Simulation summary

According to r²SCAN+rVV10, rocksalt germanium monosulfide (Fm-3m, cubic) has a unit-cell volume of 155.0 Å³ and a number of formula units Z of 4. At the r²SCAN+rVV10 level, Sr2LaNpP4 (P2/m, monoclinic) shows a cell volume V (8 atoms) of 214.9 Å³ and a volume per atom of 26.86 Å³. According to optB86b-vdW, NaMg4As3 (R-3m, rhombohedral) has a unit cell volume (hexagonal axes) of 556.4 Å³, a number of formula units Z of 3 and a volume per atom of 23.18 Å³. According to r²SCAN+rVV10, HfPt2Si2 (I4/mmm, tetragonal) has a unit cell volume of 157.5 Å³ and a number of formula units Z of 2. At the hybrid DFT (HSE06) level, Zr6Si2P (P-62m) shows a unit-cell volume of 172.6 Å³, a number of formula units Z of 1 and a volume per atom of 19.18 Å³. According to DFT (PBEsol), CaAs2 (C2/m) has a unit cell volume of 280.4 Å³, a number of formula units Z of 4 and a volume per atom of 23.36 Å³. According to r²SCAN+rVV10, Cs3MgCl5 (I4/mcm) has a unit cell volume (36 atoms) of 1217 Å³. At the DFT (r2SCAN) level, Cu15Sb4BTe20 (I-4, tetragonal) shows a conventional cell volume of 2145 Å³ and a number of atoms in the cell of 80. At the r²SCAN+rVV10 level, NaHgSe (C2/m, monoclinic) shows a conventional cell volume of 324.1 Å³ and a number of atoms in the cell of 12. At the HISS level, MnZnSi (P4/nmm, tetragonal) (remark: not the ground state; doubtful) shows a cell volume V (6 atoms) of 97.28 Å³. At the MACE-MPA-0 (machine-learned potential) level, ordered ZnSn0.5Si0.5O3 (R-3, rhombohedral) shows a volume of the unit cell (hexagonal axes, 60 atoms) of 639.9 Å³. At the HSE06+D3 level, krypton (Im-3m, cubic) shows a unit cell volume (2 atoms) of 112.6 Å³ and a volume per atom of 56.29 Å³. At the hybrid DFT (HSE06) level, ordered LaZnGe0.5Sn0.5 (Amm2, orthorhombic) shows a volume of the conventional unit cell of 298.6 Å³ and a number of atoms in the cell of 12. According to r²SCAN+U, Li4Fe5MoO10 (P-1) has a unit cell volume (20 atoms) of 191.8 Å³. At the MACE-MPA-0 (machine-learned potential) level, Ta3PdPt2 (P4/mmm) shows a unit cell volume (Z = 1) of 98.09 Å³ and a volume per atom of 16.35 Å³. At the r²SCAN+rVV10+SOC level, Mg3Sc4Ta (P4/mmm) shows a unit cell volume (8 atoms) of 178.9 Å³. At the DFT (PBEsol) level, Li5Mg (P-6m2, hexagonal) shows a volume of the conventional unit cell of 123.7 Å³, a number of formula units Z of 1 and a volume per atom of 20.61 Å³. At the DFT (PBEsol) level, YSc3InN5 (Cm, monoclinic) shows a unit cell volume (20 atoms) of 242.1 Å³ and a volume per atom of 12.11 Å³. According to DFT (PBEsol), orthorhombic chromium monoboride has a unit cell volume (8 atoms) of 65.08 Å³. At the DFT (r2SCAN) level, ordered CsPbBr0.5Cl2.5 (I4/mmm, tetragonal) shows a volume of the conventional unit cell (20 atoms) of 746.1 Å³ and a volume per atom of 37.30 Å³. According to RPBE+D3, CuAu-I ordered InGaAs2 (P-4m2) has a cell volume of 105.1 Å³ and a number of formula units Z of 1. At the DFT (LDA) level, HgZnSeS (R3m, rhombohedral) shows a volume of the conventional unit cell (hexagonal axes) of 272.5 Å³, a number of formula units Z of 3 and a volume per atom of 22.71 Å³. According to DFT (r2SCAN), ScInS2 (R-3m, rhombohedral) has a cell volume (hexagonal axes) of 271.9 Å³ and a number of formula units Z of 3. According to DFT (PBE), FeNiO3 (R-3) has a conventional cell volume (hexagonal axes) of 274.5 Å³ and a number of formula units Z of 6.